Sr2Pd5Sb3 (strontium palladium antimonide) (space group Ibam)
functional: r²SCAN
energy above hull (E_hull): 42 meV atom⁻¹
E_coh per atom: 3.93 eV per atom
DOS at EF: 0.57 per eV per atom
band value of the electronic specific heat coefficient: 13.5 mJ/(mol K²)
theoretical density: 7.93 g/cm3
heat of formation with spin-orbit effects included: -0.754 eV per atom

Ta6MoCr intermetallic (space group I4/mmm)
functional: r²SCAN
energy above hull (E_hull): 56 meV atom⁻¹
E_coh per atom: 7.12 eV per atom
DOS at EF: 0.98 per eV per atom
band value of the electronic specific heat coefficient: 18.40 mJ/(mol K²)
theoretical density: 15.07 g/cm3
heat of formation with spin-orbit effects included: -0.016 eV per atom